r2SCAN+rVV10 gives monoclinic SiH₃I (space group P2₁/c) a mean electron mass of 0.79 m_e. DFT (r2SCAN) predicts that orthorhombic TiRuIrPt (space group Pmmm) has an electrons per atom (filled shells, Pt 5d) of 8.8 and a band centre from the Fermi level (filled shells, Pt 5d) of -4.18 eV. DFT (r2SCAN) gives tetragonal TiWCr (space group I4mm) a field gradient Vzz (Ti) of -1.14 ×10²¹ V/m², a field gradient's asymmetry (Ti) of 0.00, a quadrupole coupling size (Ti) of 6.81 MHz, a highest NQR line (Ti) of 1.46 MHz, a field gradient Vzz (W) of 8.16 ×10²¹ V/m² and a field gradient's asymmetry (W) of 0.00. DFT (r2SCAN) predicts that cubic Ce(BH₄)₃ (space group Fm3̄c) has an energy above hull of 0.0 meV/atom, a cohesive energy of 3.49 eV/atom and a density of 1.60 g/cm³. r2SCAN+rVV10 gives monoclinic Ag₂AlTe₃ (space group Cc) an elastic constant (C44) of 2.6 GPa, an elastic constant (C55) of 9.0 GPa, an elastic constant (C66) of 10.6 GPa, an elastic constant (C15) of 4.0 GPa, an elastic constant (C25) of -3.4 GPa and an elastic constant (C35) of -0.9 GPa. DFT (r2SCAN) gives ZrCuSiAs-type LaZnAsO (evaluated at temperature T = 300 K) a cubic forces at classical thermal displacements percent of harmonic of 18, a four phonon percent of heat carrying phonons scattering of 7 and a tunnelling percent of conductivity of 3. r2SCAN+rVV10 gives KBiSe2 (space group R-3m) (at 300 K) a lattice thermal conductivity of 1.8 W/(m K), an isotopically pure lattice thermal conductivity of 1.9 W/(m K), a lattice thermal conductivity in 100 nm grains of 1.6 W/(m K), a lattice thermal diffusivity of 1.4 mm²/s, an isochoric heat capacity of 1.35 MJ/(m³ K) and a heat capacity weighted anharmonic linewidth percent of frequency of 4.5. MACE-MPA-0+D3(BJ) (machine-learned potential) predicts that trigonal Sn₂WMoS₈ (space group P3m1) has an energy of formation of -0.52 eV/atom. DFT (r2SCAN) predicts that Sc2Co (space group I4/mmm) has an elastic constant (C11) of 163 GPa, an elastic constant (C12) of 31.1 GPa, an elastic constant (C13) of 45.3 GPa, an elastic constant (C33) of 117 GPa, an elastic constant (C44) of 48.2 GPa and an elastic constant (C66) of 43.2 GPa. DFT (r2SCAN) gives tetragonal Sr₈Ag (space group I4/mmm) a shear modulus of 6.8 GPa, a Young's modulus of 17.1 GPa, a Poisson ratio of 0.26, a density of 3.02 g/cm³, a hydrostatic bulk modulus of 11.5 GPa and a universal anisotropy index of 2.2. DFT (r2SCAN) predicts that double perovskite Sr₂ErRuO₆ has an electron mass (along b) of 0.60 m_e and an electron mass (along a) of 0.72 m_e. hybrid DFT (HSE06) gives orthorhombic Sc₂HfO₂ (space group Immm) a volume of 13.5 Å³/atom. DFT (r2SCAN) gives the (010) surface of CuMg4O5 (space group C2/m) (ending in CuMg4O5 over CuMg4O5) an outer atoms move out from slab middle (O) of 0.04 Å, an outer atoms move out from slab middle (Mg) of -0.02 Å and an outer atoms move out from slab middle (Cu) of 0.10 Å. r2SCAN+rVV10 predicts that amorphous Sb5S73Te22 (remark: a learned potential made the glass) has a harmonic heat capacity (500 K) of 0.418 J/(g K) and a harmonic heat capacity (600 K) of 0.422 J/(g K). DFT (r2SCAN) gives monoclinic LaAg₂BiS₄ (space group P2/m) a strongest infrared line of 121 cm-1, a strongest infrared line's intensity of 988 km/mol, a total infrared intensity of 4779 km/mol and a highest polar longitudinal frequency of 260 cm-1. DFT (r2SCAN) gives scheelite-type HfSiO₄ (evaluated at temperature T = 300 K) a median free path (heat carriers) of 87 nm, a median speed (heat carriers) of 3.6 km/s and a median lifetime (heat carriers) of 21 ps.